compound; space group; theory; result
O3PbSn; Amm2; MACE-MPA-0 (machine-learned potential); "volume of the conventional unit cell 143.4 Å³; number of atoms in the cell 10"
AuCuSn2; Pnnm; DFT (LDA); conventional cell volume (Z = 2) 159.5 Å³
ClF3Pt2S2; P1; vdW-DF3-opt1; "cell volume V 141.8 Å³; number of atoms in the cell 8"
BrNTa; P-3m1; PBE+D3(BJ); unit cell volume (12 atoms) 207.8 Å³
OsY; P6_3/mmc; DFT (LDA); unit cell volume (4 atoms) 89.14 Å³
CdZnTe2; R3m; PET-OMat-S (machine-learned potential); "volume of the unit cell (hexagonal axes) 789.4 Å³; number of formula units Z 6"
MgNaAgSnS4; I-4; vdW-DF-cx; "unit cell volume 401.9 Å³; number of atoms in the cell 16; volume per atom 25.12 Å³"
AsPRb2V; Immm; DFT-PBEsol; "cell volume V 272.7 Å³; number of formula units Z 2"
Ru2CoAl3; Cmmm; SevenNet-0 (machine-learned potential); "cell volume (12 atoms) 157.0 Å³; volume per atom 13.08 Å³"
Ba4Rh; Cmmm; r2SCAN+rVV10; "conventional cell volume 506.5 Å³; number of formula units Z 2"
CoY6Zn; I4/mmm; DFT-r2SCAN; "cell volume 442.1 Å³; number of formula units Z 2"
ordered PtSi0.25Ge0.75; Pm; PET-OMat-S (machine-learned potential); cell volume (8 atoms) 147.4 Å³
L11 PdPt; -; SevenNet-l3i5 (machine-learned potential); "volume of the unit cell (hexagonal axes) 93.06 Å³; number of formula units Z 3"
O3TiY; P3m1; DFT-PBE; "unit-cell volume (5 atoms) 60.61 Å³; volume per atom 12.12 Å³"
scandium(III) selenide (Sc2Se3); R-3m; r2SCAN+rVV10; "volume of the unit cell (hexagonal axes, 15 atoms) 383.2 Å³; volume per atom 25.55 Å³"
MoPt12Zn3; P4/mmm; DFT-r2SCAN; "unit-cell volume 238.1 Å³; number of atoms in the cell 16"